Simulation summary

Calculations on holes in rhombohedral SrTi(BO3)2 [#148] with r2SCAN + spin-orbit coupling yield a max. power factor/τ (T = 300 K) of 23 ×10¹⁰ W/(m K² s), a max. power factor/τ (T = 600 K) of 31 ×10¹⁰ W/(m K² s) and a max. power factor/τ (T = 900 K) of 29 ×10¹⁰ W/(m K² s).